First-principles data

We ran r2SCAN+rVV10 on MgSe3Sn (Fddd) and found that its unit cell volume is 1971 Å³ and its number of atoms in the cell is 80.
We ran r2SCAN on AgTi (P4/mmm) and found that its unit cell volume (Z = 1) is 33.56 Å³.
When pyrite-type copper disulfide is calculated with r2SCAN, the unit cell volume is 193.6 Å³, the number of atoms in the cell is 12 and the volume per atom is 16.13 Å³.
We ran PBEsol on Cu3Ir2Pt (P-6m2) and found that its conventional cell volume (Z = 1) is 78.96 Å³.
When CuPt6Sb (I4/mmm) is calculated with r2SCAN, the unit cell volume is 248.0 Å³ and the number of atoms in the cell is 16.
We ran MACE-MPA-0 (machine-learned potential) on C2MoSiTa2 (I4mm) and found that its unit cell volume (Z = 2) is 160.2 Å³.
We ran PET-OMAD-S (machine-learned potential) on MoN (P63/mmc) and found that its volume of the unit cell is 78.50 Å³ and its number of formula units Z is 4.
We ran SevenNet-l3i5 (machine-learned potential) on Co4FeMnPt6 (Pmm2) and found that its conventional cell volume (12 atoms) is 162.7 Å³.
When gold is calculated with BLYP, the unit cell volume is 76.02 Å³ and the number of atoms in the cell is 4.
We ran r2SCAN on Mn2IrSn (F-43m) (remark: not the ground state) and found that its unit cell volume (Z = 4) is 257.4 Å³.
When O6Ti2Zr (C2) is calculated with PBE, the volume of the unit cell is 388.4 Å³ and the number of formula units Z is 2.
When MnO4Si (P213) is calculated with PBE+U, the volume of the unit cell is 426.2 Å³ and the number of atoms in the cell is 24.
When CsS6ScSn2 (P63/mcm) is calculated with PBE, the cell volume V (Z = 2) is 631.4 Å³ and the volume per atom is 31.57 Å³.
We ran r2SCAN on Ti3Sn8GeO16 (C222) and found that its unit cell volume (Z = 2) is 852.9 Å³.
When HO4STl (P21/m) is calculated with r2SCAN, the conventional cell volume is 200.1 Å³, the number of atoms in the cell is 14 and the volume per atom is 14.29 Å³.
We ran SG4 on L12 lanthanum tristannide (Pm-3m) and found that its cell volume (Z = 1) is 105.1 Å³ and its volume per atom is 26.28 Å³.